Computed values

1. Rb$_{2}$SF$_{6}$ (space group C2/m, monoclinic): diffusion Monte Carlo on cohesion (with LDA's fixed nodes) diffusion Monte Carlo cohesive energy 3.23 eV/atom